{"compound": "Rb₄SrMn₃F₁₂", "space_group": "Im3̄m, No. 229", "method": "r2SCAN+U", "unit cell volume (40 atoms) [Å³]": 664.4}
{"compound": "BaIn₄Ge₂Si", "space_group": "P4/mmm, No. 123", "method": "DFT-PBEsol", "unit cell volume (8 atoms) [Å³]": 205.8}
{"compound": "Ru2TcGa", "space_group": "Fm-3m", "method": "DFT-r2SCAN", "unit cell volume (16 atoms) [Å³]": 224.8, "volume per atom [Å³]": 14.05}
{"compound": "Pt₅Ga₃", "space_group": "Pbam, No. 55", "method": "DFT-r2SCAN", "unit cell volume [Å³]": 238.1, "number of formula units Z": 2}
{"compound": "Hf₆C", "space_group": "P3̄1m, No. 162", "method": "DFT-r2SCAN", "unit cell volume [Å³]": 140.7, "number of atoms in the cell": 7, "volume per atom [Å³]": 20.10}
{"compound": "ZrNi₄Cd", "space_group": "F4̄3m, No. 216", "method": "DFT-r2SCAN", "unit cell volume [Å³]": 319.0, "number of atoms in the cell": 24}
{"compound": "Cu₄S₅", "space_group": "P6₃/mmc, No. 194", "method": "DFT-PBE", "unit cell volume (Z = 2) [Å³]": 314.5}
{"compound": "LaPtIn", "space_group": "P6̄2m, No. 189", "method": "DFT-r2SCAN", "unit cell volume [Å³]": 216.0, "number of formula units Z": 3}